Calculated properties

Formula	Space group	System	Functional	E_vac − EF [eV]
Ba2IrPtIn4(100) surface	No. 38	In-terminated, with BaIr beneath	r²SCAN	3.62
Fe3N2(010) surface	No. 57	terminated by a half-occupied layer of N, with Fe2N beneath	r²SCAN	4.84
ThAl3(30-31) surface	No. 194	-	r²SCAN	3.69
Sc4AsTe4	C2/m	(001) surface, ending in Te over Sc and Te	r2SCAN+rVV10	4.54